| crystal | symmetry | functional | result |
|---|---|---|---|
| ScInZnSe3 | No. 63 | rev-vdW-DF2 | cell volume 582.7 Å³; number of formula units Z 4; volume per atom 24.28 Å³ |
| Sn2HfSe5S | No. 8 | r²SCAN+D3(BJ) | cell volume (18 atoms) 461.4 Å³ |
| Ba2SiS4 | No. 11 | MACE-MPA-0 (machine-learned potential) | cell volume (14 atoms) 393.8 Å³ |
| Pt3SnP | No. 99 | PBEsol | cell volume (Z = 1) 89.10 Å³ |
| V8CrW | No. 12 | MACE-MPA-0 (machine-learned potential) | cell volume 268.8 Å³; number of formula units Z 2 |
| Si4SnGe3 | No. 221 | GFN1-xTB (tight binding) | cell volume 150.8 Å³; number of atoms in the cell 8 |
| Sn2BiTaO6 | Fm-3m | SevenNet-l3i5 (machine-learned potential) | cell volume (Z = 4) 624.3 Å³; volume per atom 15.61 Å³ |
| CuCF6 | No. 4 | r²SCAN+rVV10 | cell volume 570.2 Å³; number of formula units Z 6; volume per atom 11.88 Å³ |
| LaOs2Cd2C | P4/mmm | PBEsol | cell volume (Z = 1) 106.2 Å³ |
| PtSbSe | No. 31 | PET-MAD-S 1.6 (machine-learned potential) | cell volume 136.5 Å³; number of formula units Z 2 |
| Sr2FeSnO6 | No. 123 | r²SCAN+U | cell volume 124.7 Å³; number of formula units Z 1 |
| olivine-type CaYGaO4 | - | r2SCAN | cell volume (Z = 4) 393.7 Å³ |
| Sc2GaAs | No. 63 | r2SCAN | cell volume (Z = 4) 326.1 Å³ |
| In8PAs4Sb3 | No. 160 | PET-MAD-S 1.6 (machine-learned potential) | cell volume (hexagonal axes) 1459 Å³; number of formula units Z 3; volume per atom 30.40 Å³ |
| MnInZrSe3 | No. 63 | r2SCAN | cell volume 582.0 Å³; number of formula units Z 4 |
| Sc2ZrRh3 | No. 123 | r2SCAN | cell volume 102.0 Å³; number of atoms in the cell 6 |